First-principles data

Formula & Symmetry & Case & Method & Remark & Result \\
\hline
KGeON & Pca2$_1$, orthorhombic & hole carriers & r2SCAN+SOC & - & S at carrier concentration 1e+18 cm⁻³ and T = 600 K 762 μV K⁻¹; S at carrier concentration 1e+19 cm⁻³ and T = 600 K 564 μV K⁻¹; S at carrier concentration 1e+20 cm⁻³ and T = 600 K 368 μV K⁻¹; S at carrier concentration 1e+21 cm⁻³ and T = 600 K 183 μV K⁻¹ \\
Cu$_2$MgSnSe$_4$ & I$\bar{4}$2m, tetragonal & mobile electrons & r2SCAN+SOC & The undoped crystal's own electrons and holes change the coefficient by 10 μV/K or more up to 10¹⁸ per cm³ at 600 K and up to 10¹⁹ at 900 K, and the second set's often at heavier doping and lower temperature too. Those values hang on the gap, and on giving electrons and holes the same relaxation time. r2SCAN usually makes a gap too narrow. HSE06 gives these bands a gap of 0.91 eV & S at carrier concentration 1e+18 cm⁻³ and T = 600 K -140 μV K⁻¹; S at carrier concentration 1e+19 cm⁻³ and T = 600 K -123 μV K⁻¹; S at carrier concentration 1e+20 cm⁻³ and T = 600 K -79 μV K⁻¹ \\
Ca2MgAsP & Cmc21 & electrons & r2SCAN+SOC & - & S at carrier concentration 1e+18 cm⁻³ and T = 600 K -516 μV K⁻¹; S at carrier concentration 1e+19 cm⁻³ and T = 600 K -320 μV K⁻¹; S at carrier concentration 1e+20 cm⁻³ and T = 600 K -148 μV K⁻¹; S at carrier concentration 1e+21 cm⁻³ and T = 600 K -71 μV K⁻¹ \\
SiP & R$\bar{3}$m, rhombohedral & mobile electrons & HSE06+SOC & - & S at carrier concentration 1e+18 cm⁻³ and T = 600 K -661 μV K⁻¹; S at carrier concentration 1e+19 cm⁻³ and T = 600 K -463 μV K⁻¹; S at carrier concentration 1e+20 cm⁻³ and T = 600 K -272 μV K⁻¹; S at carrier concentration 1e+21 cm⁻³ and T = 600 K -115 μV K⁻¹ \\